First-principles data

crystal & symmetry & functional & result & experiment \\
\hline
emplectite BiCuS2 & - & GGA-PBE & density 6.21 g/cm³; energy above competing phases -9 meV/atom; cohesive energy 3.33 eV/atom & density 6.38 g/cm³ (emplectite) \\
YBrCl6 & C2/c & r2SCAN+rVV10 & density 2.64 g/cm³; energy above competing phases 79 meV/atom; cohesive energy 3.07 eV/atom & - \\
O3PbSe & R3m & r2SCAN+rVV10 & density 6.77 g/cm³; energy above competing phases 44 meV/atom; cohesive energy 3.99 eV/atom & O3PbSe (monoclinic, P21/m): density 7 g/cm³ (298 K) \\
CuSb3Zr2 & P-4m2 & r²SCAN & density 7.63 g/cm³; energy above competing phases 65 meV/atom; cohesive energy 4.35 eV/atom; states at Fermi level 0.45 per eV per atom & - \\
KNaBi2 & P21/c & r2SCAN+rVV10 & density 5.54 g/cm³; energy above competing phases 34 meV/atom; cohesive energy 2.19 eV/atom & - \\
Bi2CoFeO6 & P4mm & r2SCAN+U & density 7.91 g/cm³; energy above competing phases 34 meV/atom & - \\
BrCdI & P3m1 & r2SCAN+D4 & density 5.37 g/cm³; energy above competing phases 16 meV/atom & - \\
PtCu4Al2 & I4/mmm & r²SCAN & density 9.39 g/cm³; energy above competing phases 77 meV/atom; cohesive energy 4.43 eV/atom; states at Fermi level 0.30 per eV per atom & - \\
CaTe4Y2 & P2/m & r2SCAN+rVV10 & density 5.05 g/cm³; energy above competing phases 13 meV/atom; cohesive energy 4.73 eV/atom & - \\
PdSr & Cmcm & r²SCAN & density 5.94 g/cm³; energy above competing phases -13 meV/atom; cohesive energy 3.55 eV/atom; states at Fermi level 0.24 per eV per atom & - \\
ordered K0.5Na0.5H & Fd-3m & rev-vdW-DF2 & density 1.48 g/cm³; energy above competing phases 33 meV/atom & - \\
GeO3Pb & R-3 & r2SCAN+rVV10 & density 7.25 g/cm³; cohesive energy 4.83 eV/atom & GeO3Pb (phase not stated): density 6.54 g/cm³ (single crystal) \\
NbO4Rh & Cmcm & r²SCAN & density 6.48 g/cm³; cohesive energy 5.91 eV/atom & - \\
FeO6Pb2Ta & R3m & r2SCAN+U & density 9.58 g/cm³; energy above competing phases 36 meV/atom & - \\
KO2Ti & I-4 & r2SCAN+U & density 3.02 g/cm³; energy above competing phases 107 meV/atom & - \\
GePtSr & Pnma & GGA-PBE & density 8.91 g/cm³; energy above competing phases 106 meV/atom; cohesive energy 4.42 eV/atom; states at Fermi level 0.52 per eV per atom & - \\
CsF3Tl & Fm-3m & r2SCAN+rVV10 & density 6.12 g/cm³; energy above competing phases 6 meV/atom; cohesive energy 3.63 eV/atom & - \\
AlCs2LiP2 & P-4m2 & r2SCAN+rVV10 & density 3.85 g/cm³; energy above competing phases 75 meV/atom; cohesive energy 3.05 eV/atom & - \\
Lu4O4TeSe & P2/m & rev-vdW-DF2 & density 9.42 g/cm³; energy above competing phases 48 meV/atom & - \\
Ca2KN6 & I4/mmm & r²SCAN & density 2.69 g/cm³; energy above competing phases 70 meV/atom; cohesive energy 4.16 eV/atom; states at Fermi level 0.51 per eV per atom & - \\
A15 IrTi3 & Pm-3n & r²SCAN & density 8.85 g/cm³; energy above competing phases -32 meV/atom; states at Fermi level 0.93 per eV per atom & - \\
CsAgF6 & R-3m & r2SCAN+rVV10 & density 4.24 g/cm³; cohesive energy 2.71 eV/atom & - \\
Ni3V2O8 & R-3m & r2SCAN+U & density 4.86 g/cm³ & Ni3V2O8 (Cmce): density 4.86 g/cm³ (powder, X-ray density, X-ray and neutron diffraction) \\
AlC3CuTi5 & R3m & r²SCAN & density 4.76 g/cm³; energy above competing phases 75 meV/atom; cohesive energy 6.09 eV/atom; states at Fermi level 0.47 per eV per atom & - \\
LaO4Ta & I41/amd & r²SCAN & density 6.42 g/cm³; energy above competing phases 98 meV/atom; cohesive energy 7.30 eV/atom & - \\
CsO2Sc & I-42d & r2SCAN+rVV10 & density 4.28 g/cm³; energy above competing phases -4 meV/atom; cohesive energy 5.63 eV/atom & - \\
CoF3 & I4/m & r2SCAN+U & density 3.73 g/cm³ & CoF3 (hexagonal, R-3c): density 3.88 g/cm³ \\
B3Nb & P63/mmc & r²SCAN & density 5.25 g/cm³; cohesive energy 6.69 eV/atom; states at Fermi level 0.392 per eV per atom & - \\
V2ReOs2Al & P-3m1 & r²SCAN & density 14.16 g/cm³; energy above competing phases 8 meV/atom; cohesive energy 6.64 eV/atom; states at Fermi level 0.29 per eV per atom & - \\
GePbTe2 & R3m & r2SCAN+rVV10 & density 7.29 g/cm³; energy above competing phases 47 meV/atom; cohesive energy 3.27 eV/atom & - \\
F4MgTl2 & I4/mmm & r²SCAN & density 7.42 g/cm³; energy above competing phases -8 meV/atom; cohesive energy 4.07 eV/atom & - \\
OsSbTi5 & R3m & r²SCAN & density 7.83 g/cm³; energy above competing phases 177 meV/atom; cohesive energy 5.19 eV/atom; states at Fermi level 0.47 per eV per atom & - \\